First-principles data

C$_{30}$H$_{28}$N$_2$O$_4$ in P$\bar{1}$ by r²SCAN+rVV10 => occupation n_2p per C atom 2.8, occupied C 2p band centre relative to the VBM -4.51 eV, occupation n_1s per H atom 0.8, occupied H 1s band centre relative to the VBM -5.21 eV, occupation n_2p per O atom 4.6, occupied O 2p band centre relative to the VBM -3.28 eV
ZnNiO(AsO$_4$) in Pnma by HSE06 => theoretical electronic band gap 1.88 eV
ordered YTa$_{0.5}$Nb$_{0.5}$Ge in P$\bar{4}$m2 by r2SCAN => minimum niobium–germanium bond distance d$_{min}$ 2.77 Å, minimum tantalum–germanium bond distance d$_{min}$ 2.77 Å, minimum yttrium–germanium bond distance d$_{min}$ 2.97 Å
RbHf$_2$Zr$_2$TiN$_6$ in P$\bar{3}$m1 by r2SCAN => formation energy from the elements -1.71 eV/atom
LiO2 in Immm by r2SCAN => real part of the dielectric function at 633 nm -2.5, imaginary permittivity ε″ at 633 nm 2.1
In$_x$Ga$_{1-x}$As (x = 0.5625)/GaAs$_{1-x}$Sb$_x$ (x = 0.9375), (001) orientation, at the in-plane lattice constant of InP by HSE06 + spin-orbit coupling => CBO (second layer − the first layer) 0.863 eV, VBO (first layer − the second layer) -0.776 eV, theoretical E$_g$(first layer) 0.601 eV, theoretical E$_g$(second layer) 0.688 eV
MnPd$_{14}$Ga in P4/mmm by r2SCAN => energy above the convex hull 12 meV per atom, energy of cohesion 4.19 eV/atom, volumetric mass density 11.3 g/cm3
Ca$_2$YW$_2$O$_8$(AsO$_4$) in I4$_1$/a by r2SCAN => electronic contribution to the dielectric constant 3.71, vibrational part of the static dielectric constant 9.66, refractive index n 1.93, Δn 0.025, optical reflectivity at photon energies below E$_g$ 0.100, α$_e$ 25.5 Å³ per formula unit [expt.: refractive index = 1.87 (paraniite-(Y), single crystal, at 589 nm, in the basal plane)]
CaCoRuC$_2$ in I$\bar{4}$m2 by r2SCAN => C$_{abs}$/V of a small sphere in water (400–700 nm) 15 μm²/μm³, C$_{abs}$/V of a small sphere in water (700–1350 nm) 8.1 μm²/μm³
CuNi$_2$(PO$_4$)$_2$ in P2$_1$/c by r²SCAN+U => single-crystal elastic constant C44 44.6 GPa, single-crystal elastic constant C55 41.9 GPa, single-crystal elastic constant C66 71.8 GPa, single-crystal elastic constant C15 7.0 GPa, single-crystal elastic constant C25 1.8 GPa, single-crystal elastic constant C35 1.6 GPa
RbAg$_5$S$_3$ in P$\bar{6}$2c by r²SCAN shifted to the HSE06 gap => refractive index in the long-wavelength limit 2.51, electronic contribution to the dielectric constant 6.31, refractive index at a wavelength of 589 nm 2.90, optical birefringence (λ → ∞) 0.084, birefringence Δn at 589 nm 0.027, photon energy at which the direct absorption coefficient reaches 1 μm⁻¹ 2.02 eV
CrZrO$_4$ in P1 by r²SCAN+U shifted to the HSE06 gap => n at 589 nm along the indicatrix axis 31° from the crystallographic c axis 2.39, refractive index at 589 nm in a direction 10° from the b axis 2.51, n (λ = 589 nm, E at 33° to a) 2.57
Tb3NiSi2 in Pnma, (001) surface, ending in Tb over Si by r2SCAN => surface formation energy 1.26 J/m2
Ca$_2$LaCu$_9$ in R$\bar{3}$m by r2SCAN => occupation n_5d per La atom 2.6, mean energy of the filled lanthanum 5d states measured from the Fermi level -2.66 eV, occupation n_4f per La atom 0.2, mean energy of the filled lanthanum 4f states measured from the Fermi level -2.39 eV, occupation n_3d per Cu atom 9.8, mean energy of the filled copper 3d states measured from the Fermi level -3.13 eV
Zr$_3$Se$_3$S$_2$Te in P1 by r²SCAN+rVV10 => formation energy from the elements -1.58 eV/atom
LaY$_3$ in Cmcm by r2SCAN => formation energy from the elements 0.03 eV/atom